First-principles data

[r²SCAN+rVV10] CsLiHgS2 (Cmme): magnetic moment = 0.00 μB/formula unit
[DFT-r2SCAN] ZrHf₃O (R3): total spin moment = 0.00 μB per formula unit
[DFT-PBEsol] V₃Ge₂Sn (P3m1) (remark: doubtful; another spin order may be lower): total spin moment = 1.78 μB per formula unit
[DFT-r2SCAN] Y-247 (Cu₇Y₂Ba₄O₁₄): net moment = 0.12 μB/formula unit
[DFT-PBE] YCd3 (Pm-3m): magnetic moment = 0.00 μB per formula unit
[r²SCAN+U] Mn₅SrO₆ (C2): net magnetisation = 0.00 μB per formula unit
[r²SCAN+rVV10] Sn₃Na₄GeP₄ (P3m1): total spin moment per formula unit = 0.00 μB
[DFT-HSE06] MnNa₃CAsO₇ (P2₁/m) (remark: another spin order may be lower): total magnetic moment = 5.00 μB/formula unit
[r²SCAN+rVV10] Bi₂SrNaSe₄ (I4̄m2): magnetic moment per formula unit = 0.00 μB
[LAK] KFeBiTaO6 (P4mm) (remark: another spin order may be lower): magnetic moment = 3.46 μB/formula unit
[PBE+U] K4Fe2O5 (P21/c): total spin moment = 0.00 μB per formula unit
[HSE06+D3] InNHF (P21): magnetic moment per formula unit = 0.00 μB